CeCoCr2O8 (Cm); r2SCAN+U shifted to the HSE06 gap; n∞: 2.26; ε∞: 5.09; index of refraction at 589 nm: 2.79; long-wavelength refractive-index anisotropy: 0.215; birefringence (λ = 589 nm): 0.636; energy at which direct absorption first reaches 1 per micrometre: 1.91 eV
V3C2 (Cmcm), N(i); r²SCAN; change in total magnetic moment of the cell on adding one N atom: 0.00 μB
normal spinel magnesium orthotitanate; GW (G0W0@r2SCAN); calculated minimum direct energy gap: 7.42 eV; Z(VBM): 0.77; QP weight at the CBM: 0.76
CuAl3Sb2Te2 (Pmc2_1); r²SCAN; ΔHf: -0.3 eV/atom
α-alumina, Va(O)–C(Al) complex; HSE (remark: C_Al–v_O(-4) can rearrange into a lower defect; C_Al–v_O(-4) may not be converged; C_Al–v_O can rearrange into a lower defect; the host may rearrange around C_Al–v_O(-4)); metastable trap level Et − Ev (4-/3-): 6.77 eV; metastable trap depth Ec − Et (4-/3-): 1.33 eV
CoNi6Rh2 (C2/m); r²SCAN; number of electrons in occupied 3d states per Co atom: 7.7; cobalt 3d band centre (filled states only, Fermi level at zero): -2.97 eV; number of electrons in occupied 3d states per Ni atom: 8.8; nickel 3d band centre (filled states only, Fermi level at zero): -2.30 eV; number of electrons in occupied 4d states per Rh atom: 8.3; rhodium 4d band centre (filled states only, Fermi level at zero): -3.13 eV
Pd3PtBi2 (Immm); r²SCAN; energy width ΔE of the hyperbolic window: 0.00 eV; mean imaginary part of the interband dielectric function from 800 to 2500 nm: 49
α-aluminum hydride, n-type conduction; HSE06 with spin–orbit coupling; peak thermoelectric power factor per relaxation time at 300 K: 2.5 ×10¹⁰ W/(m K² s); peak thermoelectric power factor per relaxation time at 600 K: 7.0 ×10¹⁰ W/(m K² s); peak thermoelectric power factor per relaxation time at 900 K: 13 ×10¹⁰ W/(m K² s)
ScSeS (P-1), n-type conduction; HSE06 with spin–orbit coupling; thermoelectric power (TEP) at 900 K with doping of 1e+18 per cubic centimetre: -732 uV/K; thermoelectric power (TEP) at 900 K with doping of 1e+19 per cubic centimetre: -534 uV/K; thermoelectric power (TEP) at 900 K with doping of 1e+20 per cubic centimetre: -335 uV/K; thermoelectric power (TEP) at 900 K with doping of 1e+21 per cubic centimetre: -131 uV/K
Pb(NH3)2F2 (C2/m); r2SCAN+rVV10; fluorine electric field gradient (Vzz): -2.55 ×10²¹ V/m²; electric field gradient asymmetry η at the fluorine nucleus: 0.62
RbHoP4O12 (P21/c); r²SCAN; number of electrons in occupied 4p states per Rb atom: 6.0; centre of gravity of the occupied Rb 4p states with respect to the top of the valence band: -8.05 eV; number of electrons in occupied 5d states per Ho atom: 1.1; centre of gravity of the occupied Ho 5d states with respect to the top of the valence band: -3.47 eV; number of electrons in occupied 3p states per P atom: 1.1; centre of gravity of the occupied P 3p states with respect to the top of the valence band: -5.42 eV
FeAlSi2 (Cmcm); r²SCAN; C11: 260 GPa; C12: 106 GPa; C13: 121 GPa; C22: 342 GPa; C23: 61.2 GPa; C33: 295 GPa
MgPd3P2 (C2/m); r²SCAN; Drude plasma frequency: 2.64 eV; rms electron group velocity at EF: 3.92 ×10⁵ m/s; ρ0λ product: 30.1 ×10⁻¹⁶ Ω m²; smallest principal plasma frequency: 2.05 eV; largest principal value of ωp: 3.35 eV; resistivity scaling figure of merit ρλ for the best axis: 20.8 ×10⁻¹⁶ Ω m²
HfFeCo2B (P4/mmm); r2SCAN with spin–orbit coupling; Fe orbital moment for magnetization along the c axis: 0.044 μB; Co orbital moment for magnetization along the c axis: -0.003 μB; Co orbital moment for magnetization along the a axis: 0.006 μB
Hf2TaNbMn4 (P4/mmm), 1 + 1 superlattice; DFT-LDA; electronic DOS in a window of about ±0.4 eV centered on the Fermi energy: 0.871 states/eV per atom; largest single-site spin moment (m_max): 0.000 μB
Sr2NbO4 (I4/mmm); r²SCAN; log-log slope of magnetic moment versus volume: 0.34; bulk modulus B: 140 GPa
lanthanum yttrium oxide (P-6m2); PET-MAD-S 1.6 (machine-learned potential); softest optical mode frequency at q = 0 (negative if unstable): 95.23 cm^-1; isotropic average of the lattice thermal conductivity tensor at 300 K: 12.29 W/mK; 300 K lattice thermal conductivity (LTC) transverse to the c axis: 9.873 W/mK; lattice thermal conductivity κL along c at 300 K: 17.13 W/mK; average lattice thermal conductivity of the isotopically pure crystal at 300 K: 12.30 W/mK
MgAl2Se4 (R-3m), at 300 K; r2SCAN+rVV10; phonon frequency at 50% of cumulative κ_lat (grain size 100 nm): 81 cm^-1; phonon frequency at 90% of cumulative κ_lat (grain size 100 nm): 128 cm^-1
CuBSe2 (Pna21), interstitial B; r2SCAN with HSE06 band edges (remark: further charges may be stable); spectral width of the emission at T = 300 K (e⁻ capture, initial q = +1): 0.22 eV
Sc4SbTe3 (I4/mmm); r2SCAN+rVV10; bulk modulus B: 70 GPa
Ba2Mn2ZnAs2Te2 (P-4m2); r2SCAN+rVV10; rigidity modulus: 26 GPa; E-modulus: 65 GPa
BiGa2Se4 (P4/nnc), 300 K; r2SCAN+rVV10; median phonon group velocity (heat-carrying modes, κ_max direction): 1.5 km/s; median τ of heat-carrying phonons along the κ_max direction: 27 ps
YRu2As2 (I4/mmm); r²SCAN; ΔHf: -0.8 eV/atom
CrAu5 (C2/m), +1% uniaxial strain parallel to [001]; BEEF-vdW; electronic DOS in a window of about ±0.4 eV centered on the Fermi energy: 0.387 states/eV per atom; largest single-site spin moment (m_max): 3.700 μB